monoclinic HfO<sub>2</sub>, Si replacing Hf (Si<sub>Hf</sub>) by HSE => (+2/0) level relative to the valence band maximum 1.13 eV, (+2/0) level's depth below the conduction band minimum 4.59 eV, (0/-1) level relative to the valence band maximum 4.52 eV, (0/-1) level's depth below the conduction band minimum 1.20 eV
rhombohedral Sr<sub>2</sub>OCN<sub>2</sub> (R-3m), Mn replacing Sr (Mn<sub>Sr</sub>) by r2SCAN with HSE06 band edges => (-2/-3) level relative to the valence band maximum 4.77 eV, (-2/-3) level's depth below the conduction band minimum 0.14 eV
orthorhombic CuLa<sub>3</sub>O<sub>2</sub>S<sub>3</sub> (Pnma), H interstitial (H<sub>i</sub>) by HSE => (+1/-1) level relative to the valence band maximum 1.25 eV, (+1/-1) level's depth below the conduction band minimum 0.57 eV
tetragonal Sr<sub>4</sub>As<sub>2</sub>O (I4/mmm), native Sr interstitial (Sr<sub>i</sub>) by r2SCAN+rVV10 with HSE06 band edges (remark: further charges may be stable) => (+2/+1) level relative to the valence band maximum 1.81 eV, (+2/+1) level's depth below the conduction band minimum 0.02 eV, (+1/0) level's depth below the conduction band minimum 0.01 eV
non-crystalline Ga<sub>40</sub>O<sub>60</sub>, Nb replacing Ga (Nb<sub>Ga</sub>), mean over sites by r²SCAN (remark: the same calculation in HSE06 failed its lab check; a learned potential made the glass; only 3 of 6 sites gave a value) => (+1/-1) level relative to the valence band maximum 3.16 eV
monoclinic Ag<sub>2</sub>CO<sub>3</sub>, Cl replacing O (Cl<sub>O</sub>), site 2e at 0.97 0.25 0.96 by HSE (remark: further charges may be stable) => (+1/0) level relative to the valence band maximum 1.81 eV, (+1/0) level's depth below the conduction band minimum 0.07 eV
monoclinic Rh<sub>2</sub>BaSi<sub>9</sub> (C2/c), P replacing Si (P<sub>Si</sub>), site 4e at 0 0.75 0.25 by r2SCAN with HSE06 band edges (remark: further charges may be stable) => (+1/0) level relative to the valence band maximum 0.33 eV, (+1/0) level's depth below the conduction band minimum 0.01 eV
2H-WS2 (P63/mmc), C on S's site next to O on S's site by r²SCAN (remark: C_S–O_S(-1) has its parts in two layers) => (-1/-2) level relative to the valence band maximum 1.17 eV
tetragonal ordered ZnGe<sub>0.5</sub>Si<sub>0.5</sub>P<sub>2</sub> (I-4), Li replacing Zn (Li<sub>Zn</sub>), site 2c at 0 0.5 0.25 by DD-RSH-CAM => (0/-1) level relative to the valence band maximum 0.04 eV, (0/-1) level's depth below the conduction band minimum 1.92 eV
cubic ZnIn2S4 (Fd-3m), S on In's site by HSE => (+1/0) level relative to the valence band maximum 0.94 eV, (+1/0) level's depth below the conduction band minimum 1.42 eV, (0/-1) level relative to the valence band maximum 1.71 eV, (0/-1) level's depth below the conduction band minimum 0.65 eV
monoclinic Ga<sub>6</sub>Sr<sub>5</sub>O<sub>14</sub> (P2<sub>1</sub>/c), Li replacing Sr (Li<sub>Sr</sub>), site 4e at 0.16 0.09 0.47 by DD-RSH-CAM (remark: further charges may be stable) => (0/-1) level relative to the valence band maximum 2.31 eV, (0/-1) level's depth below the conduction band minimum 4.32 eV
beta-MoMgO<sub>4</sub>, O-site vacancy (V<sub>O</sub>), site 8j at 0.14 0.36 0.61 by HSE => (+2/+1) level relative to the valence band maximum 2.86 eV, (+2/+1) level's depth below the conduction band minimum 2.34 eV, (+1/0) level relative to the valence band maximum 3.51 eV, (+1/0) level's depth below the conduction band minimum 1.68 eV
baddeleyite (ZrO<sub>2</sub>), Sr–C complex (Sr<sub>Zr</sub>–C<sub>O</sub>) by PBE0 => (+2/0) level relative to the valence band maximum 3.64 eV, (0/-1) level relative to the valence band maximum 3.66 eV, (-1/-2) level relative to the valence band maximum 3.95 eV, (-2/-4) level relative to the valence band maximum 4.27 eV
chalcopyrite AgAlSe2 (I-42d), interstitial Ag by HSE => (+1/0) level relative to the valence band maximum 2.27 eV, (+1/0) level's depth below the conduction band minimum 0.03 eV
wurtzite GaN (P63mc), Cd on Ga's site next to Sn on Ga's site by HSE => (+1/0) level relative to the valence band maximum 0.10 eV, (+1/0) level's depth below the conduction band minimum 3.10 eV
rhombohedral LuNaS<sub>2</sub> (R-3m), native Lu interstitial (Lu<sub>i</sub>) by HSE (remark: further charges may be stable) => (+2/+1) level relative to the valence band maximum 2.78 eV, (+2/+1) level's depth below the conduction band minimum 0.50 eV
tetragonal ordered AlSb<sub>0.5</sub>As<sub>0.5</sub> (I-42d), H interstitial (H<sub>i</sub>) by r2SCAN+rVV10 with HSE06 band edges => (+1/-1) level relative to the valence band maximum 0.66 eV, (+1/-1) level's depth below the conduction band minimum 1.17 eV
HfSiO4 (I41/amd), Si on Hf's site next to Si on Hf's site by HSE (remark: Si_Hf–Si_Hf(+4) may not be converged) => (+4/+3) level relative to the valence band maximum 0.03 eV, (+4/+3) level's depth below the conduction band minimum 7.21 eV
orthorhombic MgB<sub>4</sub> (Pnma), B-site vacancy (V<sub>B</sub>), site 8d at 0.13 0.06 0.44 by r2SCAN with HSE06 band edges (remark: further charges may be stable) => (-1/-2) level relative to the valence band maximum 0.41 eV, (-1/-2) level's depth below the conduction band minimum 0.27 eV
monoclinic Ta<sub>2</sub>Ca<sub>4</sub>O<sub>9</sub> (P2<sub>1</sub>/c), O-site vacancy (V<sub>O</sub>), site 4e at 0.2 0.7 0.63 by DD-RSH-CAM => (+2/+1) level relative to the valence band maximum 4.82 eV, (+2/+1) level's depth below the conduction band minimum 2.22 eV, (+1/0) level relative to the valence band maximum 5.48 eV, (+1/0) level's depth below the conduction band minimum 1.57 eV, (0/-1) level relative to the valence band maximum 6.20 eV, (0/-1) level's depth below the conduction band minimum 0.85 eV
6H-SiC (P63mc), interstitial C by HSE => (+2/+1) level relative to the valence band maximum 1.10 eV, (+2/+1) level's depth below the conduction band minimum 1.82 eV
trigonal Tb<sub>2</sub>SiCl<sub>2</sub> (P-3m1), Cl-site vacancy (V<sub>Cl</sub>) by r2SCAN+rVV10 with HSE06 band edges (remark: 4f levels left out) => (+1/0) level relative to the valence band maximum 0.18 eV, (+1/0) level's depth below the conduction band minimum 0.01 eV
monoclinic CdAg<sub>2</sub>GeTe<sub>2</sub>Se<sub>2</sub> (C2), F replacing Se (F<sub>Se</sub>) by HSE (remark: further charges may be stable) => (+1/-1) level relative to the valence band maximum 0.77 eV, (+1/-1) level's depth below the conduction band minimum 0.03 eV
triclinic TaTe<sub>4</sub>I (P-1), Te-site vacancy (V<sub>Te</sub>), site 2i at 0.12 0.33 0.67 by r2SCAN+rVV10 with HSE06 band edges (remark: further charges may be stable) => (+2/0) level relative to the valence band maximum 0.30 eV, (+2/0) level's depth below the conduction band minimum 0.38 eV, (0/-2) level relative to the valence band maximum 0.60 eV, (0/-2) level's depth below the conduction band minimum 0.07 eV